DFT results

[r2SCAN+rVV10] Fe(110) [Im-3m] deposited on PdTe2(0001) [P-3m1], lattice match 2: work of separation per unit area = 2.23 J m-2, shortest nearest-neighbor distance across the interface = 2.59 Å, contact potential across the interface = 0.185 eV
[r2SCAN+rVV10] Ti2AlC(0001) [P63/mmc] deposited on SnTe(111) [Fm-3m] (remark: this method failed a lab check: work of separation): work of separation per unit area = 2.74 J m-2
[r2SCAN+rVV10] Fm-3m Co2MnSi(110) on F-43m SiGe(110) (remark: this method failed a lab check: work of separation): work of separation per unit area = 3.31 J m-2
[r2SCAN+rVV10] Ni2B(101) [I4/mcm] deposited on YSi2(001) [I41/amd]: work of separation per unit area = 4.44 J m-2, shortest nearest-neighbor distance across the interface = 2.11 Å, contact potential across the interface = 0.48 eV
[r2SCAN+rVV10] Cmcm TaB(001) on R-3c In5Cl9(10-11) (remark: this method failed a lab check: work of separation): work of separation per unit area = 1.44 J m-2
[r2SCAN+rVV10] Pmmn Cu3Sn(100) on P63/mmc Ti2AlN(0001): work of separation per unit area = 3.84 J m-2, shortest nearest-neighbor distance across the interface = 2.51 Å, contact potential across the interface = -0.14 eV
[r2SCAN+rVV10] Ni(111)/S-ended Ti2SC(0001) stack: interface separation energy = 2.43 J m-2, work of adhesion (limited to the metal's work of cohesion) = 2.43 J m-2, wetting angle = 91 °, equilibrium interfacial distance d0 = 1.89 Å
[r2SCAN+rVV10] La2O3(110) [Ia-3] deposited on PbS(110) [Fm-3m]: work of separation per unit area = 0.98 J m-2, shortest nearest-neighbor distance across the interface = 2.23 Å, interfacial dipole = -1.63 eV
[r2SCAN+rVV10] V2AlC(0001) [P63/mmc] deposited on Mo2B(101) [I4/mcm]: work of separation per unit area = 5.43 J m-2, shortest nearest-neighbor distance across the interface = 2.22 Å, contact potential across the interface = 0.95 eV
[r2SCAN+rVV10] Bi2OS2(001) [P4/nmm] deposited on SrF2(110) [Fm-3m]: work of separation per unit area = 0.54 J m-2, shortest nearest-neighbor distance across the interface = 2.90 Å, interfacial dipole = 1.04 eV
[r2SCAN+rVV10] Ba(110) on MoC(10−10) (tungsten carbide structure): interface separation energy = 2.45 J m-2, work of adhesion (limited to the metal's work of cohesion) = 0.80 J m-2, wetting angle = 0 °, equilibrium interfacial distance d0 = 2.32 Å
[r2SCAN+rVV10] In(101) [I4/mmm] deposited on GaSb(111)A [F-43m] (remark: this method failed a lab check: work of separation): work of separation per unit area = 1.07 J m-2
[r2SCAN+rVV10] Mo2B(101) [I4/mcm] deposited on PbSe(110) [Fm-3m] (remark: this method failed a lab check: work of separation): work of separation per unit area = 2.12 J m-2
[r2SCAN+rVV10] Pd(111)/WC-ended W2C(110) stack: interface separation energy = 4.19 J m-2, work of adhesion (limited to the metal's work of cohesion) = 3.78 J m-2, wetting angle = 0 °, equilibrium interfacial distance d0 = 1.62 Å
[r2SCAN+rVV10] NbN(10-10) [P-6m2] deposited on SiC(110) [F-43m] (remark: this method failed a lab check: work of separation): work of separation per unit area = 3.22 J m-2
[r2SCAN+rVV10] P63/mmc LiO(10-12) on Pbam Bi2Al4O9(010): work of separation per unit area = 0.76 J m-2, shortest nearest-neighbor distance across the interface = 1.95 Å, interfacial dipole = -0.41 eV